## YZn3P3 (P63/mmc)
r2SCAN results
optical dielectric constant calculated with r2SCAN: 11.78